{"compound": "LaPd₂In", "space_group": "#166", "method": "r²SCAN", "remark": "without LO-TO splitting", "highest phonon wavenumber at q = 0 (without LO–TO splitting) [cm⁻¹]": 170}
{"compound": "Ta₃N₅(110) (Cmcm)/ZnS(100) (F4̄3m)", "method": "r2SCAN+rVV10", "ideal work of separation [J m-2]": 1.08, "minimum interfacial distance [Å]": 2.00, "interfacial dipole energy [eV]": -0.63}